Computed values

Formula	Space group	Functional	Result
BaY<sub>3</sub>Ir	P2<sub>1</sub>/m	DFT (r2SCAN)	electric field gradient V<sub>zz</sub> at Ba -11.7 ×10²¹ V/m²; magnitude of the Ba quadrupole coupling constant 66.5 MHz; highest nuclear quadrupole resonance frequency of barium 35.9 MHz
ordered Ba<sub>0.25</sub>Sr<sub>0.75</sub>ZrSe<sub>3</sub>	Pm	r2SCAN+rVV10	electric field gradient V<sub>zz</sub> at Ba 6.43 ×10²¹ V/m²; asymmetry parameter of the electric field gradient at Ba 0.18; magnitude of the Ba quadrupole coupling constant 36.7 MHz; highest nuclear quadrupole resonance frequency of barium 18.5 MHz
RbBa(CO<sub>3</sub>)F	P-6m2	DFT (r2SCAN)	electric field gradient V<sub>zz</sub> at Rb -2.96 ×10²¹ V/m²; asymmetry parameter of the electric field gradient at Rb 0.00; magnitude of the Rb quadrupole coupling constant 9.56 MHz; highest nuclear quadrupole resonance frequency of rubidium 4.78 MHz; electric field gradient V<sub>zz</sub> at Ba -0.185 ×10²¹ V/m²; asymmetry parameter of the electric field gradient at Ba 0.00
MnTl<sub>2</sub>SnPo<sub>4</sub>	I-42m	r2SCAN+rVV10	electric field gradient V<sub>zz</sub> at Mn -0.175 ×10²¹ V/m²; asymmetry parameter of the electric field gradient at Mn 0.00; magnitude of the Mn quadrupole coupling constant 1.40 MHz; highest nuclear quadrupole resonance frequency of manganese 0.419 MHz; electric field gradient V<sub>zz</sub> at Tl 2.45 ×10²¹ V/m²; asymmetry parameter of the electric field gradient at Tl 0.41
Gd<sub>2</sub>YN<sub>3</sub>	P-3m1	DFT (r2SCAN)	electric field gradient V<sub>zz</sub> at Gd -0.73 ×10²¹ V/m²; asymmetry parameter of the electric field gradient at Gd 0.00; magnitude of the Gd quadrupole coupling constant 22.4 MHz; highest nuclear quadrupole resonance frequency of gadolinium 11.2 MHz; electric field gradient V<sub>zz</sub> at Y 0.56 ×10²¹ V/m²; asymmetry parameter of the electric field gradient at Y 0.00
Ti<sub>6</sub>NiTe<sub>2</sub>	P-62m	DFT (r2SCAN)	electric field gradient V<sub>zz</sub> at Ni 2.57 ×10²¹ V/m²; asymmetry parameter of the electric field gradient at Ni 0.00; magnitude of the Ni quadrupole coupling constant 10.1 MHz; highest nuclear quadrupole resonance frequency of nickel 5.03 MHz; electric field gradient V<sub>zz</sub> at Te -3.83 ×10²¹ V/m²; asymmetry parameter of the electric field gradient at Te 0.00
YVRh<sub>2</sub>Sb<sub>2</sub>	Pmn2<sub>1</sub>	DFT (r2SCAN)	electric field gradient V<sub>zz</sub> at Y -2.12 ×10²¹ V/m²; asymmetry parameter of the electric field gradient at Y 0.23; electric field gradient V<sub>zz</sub> at V -1.00 ×10²¹ V/m²; asymmetry parameter of the electric field gradient at V 0.12; magnitude of the V quadrupole coupling constant 1.25 MHz; highest nuclear quadrupole resonance frequency of vanadium 0.268 MHz
La<sub>2</sub>RhPtGe<sub>4</sub>	Amm2	DFT (r2SCAN)	electric field gradient V<sub>zz</sub> at Rh -2.88 ×10²¹ V/m²; asymmetry parameter of the electric field gradient at Rh 0.54
ScPd14In	P4/mmm	DFT (r2SCAN)	electric field gradient V<sub>zz</sub> at Sc -0.75 ×10²¹ V/m²; asymmetry parameter of the electric field gradient at Sc 0.00; magnitude of the Sc quadrupole coupling constant 3.97 MHz; highest nuclear quadrupole resonance frequency of scandium 0.851 MHz; electric field gradient V<sub>zz</sub> at In -0.40 ×10²¹ V/m²; asymmetry parameter of the electric field gradient at In 0.00
La<sub>5</sub>Si<sub>2</sub>Sb	I4/mcm	DFT (r2SCAN)	electric field gradient V<sub>zz</sub> at Si 3.61 ×10²¹ V/m²; asymmetry parameter of the electric field gradient at Si 0.31; electric field gradient V<sub>zz</sub> at Sb 4.97 ×10²¹ V/m²; asymmetry parameter of the electric field gradient at Sb 0.00; magnitude of the Sb quadrupole coupling constant 65.2 MHz; highest nuclear quadrupole resonance frequency of antimony 19.6 MHz
Tb2Al3Si2	C2/m	DFT (r2SCAN)	electric field gradient V<sub>zz</sub> at Si 2.02 ×10²¹ V/m²; asymmetry parameter of the electric field gradient at Si 0.62
Mg<sub>5</sub>InGa	P4/mmm	DFT (r2SCAN)	electric field gradient V<sub>zz</sub> at In 6.66 ×10²¹ V/m²; asymmetry parameter of the electric field gradient at In 0.00; magnitude of the In quadrupole coupling constant 124 MHz; highest nuclear quadrupole resonance frequency of indium 20.7 MHz; electric field gradient V<sub>zz</sub> at Ga 5.66 ×10²¹ V/m²; asymmetry parameter of the electric field gradient at Ga 0.00